DFT results

We ran r2SCAN on CaY2Al (Immm) and found that its small-sphere absorption in water over the 400–700 nm range is 20 μm²/μm³ and its small-sphere absorption in water over the 700–1350 nm range is 7.2 μm²/μm³.
When BaAuZn (Immm) is calculated with r2SCAN, the small-sphere absorption in water over the 400–700 nm range is 37 μm²/μm³ and the small-sphere absorption in water over the 700–1350 nm range is 7.0 μm²/μm³.
When SrCaLa2Pt (P4/mmm) is calculated with r2SCAN, the small-sphere absorption in water over the 400–700 nm range is 32 μm²/μm³ and the small-sphere absorption in water over the 700–1350 nm range is 7.0 μm²/μm³.
We ran r2SCAN on wilkmanite (trinickel tetraselenide) (C2/m) and found that its small-sphere absorption in water over the 400–700 nm range is 24 μm²/μm³ and its small-sphere absorption in water over the 700–1350 nm range is 4.8 μm²/μm³.
We ran r2SCAN on Pd2Pt5Zn2 (C2/m) and found that its small-sphere absorption in water over the 400–700 nm range is 14 μm²/μm³ and its small-sphere absorption in water over the 700–1350 nm range is 3.2 μm²/μm³.
We ran r2SCAN on HfIrGe (P-62m) and found that its small-sphere absorption in water over the 400–700 nm range is 10 μm²/μm³ and its small-sphere absorption in water over the 700–1350 nm range is 4.3 μm²/μm³.
When MgPtZn2 (I4/mmm) is calculated with r2SCAN, the small-sphere absorption in water over the 400–700 nm range is 14 μm²/μm³ and the small-sphere absorption in water over the 700–1350 nm range is 6.6 μm²/μm³.
We ran r2SCAN on ZrIr2Zn (P4/mmm) and found that its small-sphere absorption in water over the 400–700 nm range is 11 μm²/μm³ and its small-sphere absorption in water over the 700–1350 nm range is 4.7 μm²/μm³.
When Ge5SeS4 (C2/m) is calculated with r2SCAN, the small-sphere absorption in water over the 400–700 nm range is 6.4 μm²/μm³ and the small-sphere absorption in water over the 700–1350 nm range is 1.6 μm²/μm³.
When Hf12InAl3 (P4/mmm) is calculated with r2SCAN, the small-sphere absorption in water over the 400–700 nm range is 14 μm²/μm³ and the small-sphere absorption in water over the 700–1350 nm range is 4.1 μm²/μm³.
We ran r2SCAN on Ta3Cr8Al (P3m1) and found that its small-sphere absorption in water over the 400–700 nm range is 8.2 μm²/μm³ and its small-sphere absorption in water over the 700–1350 nm range is 3.1 μm²/μm³.
When WPd2Pt (P4mm) is calculated with r2SCAN, the small-sphere absorption in water over the 400–700 nm range is 10 μm²/μm³ and the small-sphere absorption in water over the 700–1350 nm range is 3.6 μm²/μm³.
When Pt5InSi (P4/mmm) is calculated with r2SCAN, the small-sphere absorption in water over the 400–700 nm range is 13 μm²/μm³ and the small-sphere absorption in water over the 700–1350 nm range is 3.8 μm²/μm³.
We ran r2SCAN on Nb3GaC2 (P63/mmc) and found that its small-sphere absorption in water over the 400–700 nm range is 12 μm²/μm³ and its small-sphere absorption in water over the 700–1350 nm range is 2.6 μm²/μm³.
We ran r2SCAN on Ca2Au2In (Immm) and found that its small-sphere absorption in water over the 400–700 nm range is 34 μm²/μm³ and its small-sphere absorption in water over the 700–1350 nm range is 4.2 μm²/μm³.
When Ti4NbCo3 (Pmmm) is calculated with r2SCAN, the small-sphere absorption in water over the 400–700 nm range is 10 μm²/μm³ and the small-sphere absorption in water over the 700–1350 nm range is 4.1 μm²/μm³.
When Sc4NSe2S (P2/m) is calculated with r2SCAN, the small-sphere absorption in water over the 400–700 nm range is 22 μm²/μm³ and the small-sphere absorption in water over the 700–1350 nm range is 10 μm²/μm³.
We ran r2SCAN on ZrAg2Au (I-4m2) and found that its small-sphere absorption in water over the 400–700 nm range is 21 μm²/μm³ and its small-sphere absorption in water over the 700–1350 nm range is 6.6 μm²/μm³.
We ran r2SCAN on Dy2Pt7In16 (Cmmm) and found that its small-sphere absorption in water over the 400–700 nm range is 15 μm²/μm³ and its small-sphere absorption in water over the 700–1350 nm range is 5.7 μm²/μm³.
When LaMg7 (P-6m2) is calculated with r2SCAN, the small-sphere absorption in water over the 400–700 nm range is 15 μm²/μm³ and the small-sphere absorption in water over the 700–1350 nm range is 2.8 μm²/μm³.
We ran r2SCAN on Sc5ZrRu4 (P4/mmm) and found that its small-sphere absorption in water over the 400–700 nm range is 15 μm²/μm³ and its small-sphere absorption in water over the 700–1350 nm range is 8.2 μm²/μm³.
When La2PdAuZn4 (Amm2) is calculated with r2SCAN, the small-sphere absorption in water over the 400–700 nm range is 18 μm²/μm³ and the small-sphere absorption in water over the 700–1350 nm range is 5.8 μm²/μm³.
When Sc2NiPtC (P4/mmm) is calculated with r2SCAN, the small-sphere absorption in water over the 400–700 nm range is 21 μm²/μm³ and the small-sphere absorption in water over the 700–1350 nm range is 6.6 μm²/μm³.
When chromium diphosphide (CrP2) (C2/m) is calculated with r2SCAN, the small-sphere absorption in water over the 400–700 nm range is 5.2 μm²/μm³ and the small-sphere absorption in water over the 700–1350 nm range is 2.4 μm²/μm³.